First-principles data

Crystal & Space group & Method & Theoretical change of the functional's gap to the half-Heusler form [eV] & Change of volume to the half-Heusler form [%] \\
\hline
tetragonal sodium cadmium arsenide (NaCdAs) & P4/nmm & the relaxation of a second structure type (r²SCAN) & -0.32 & -0.7 \\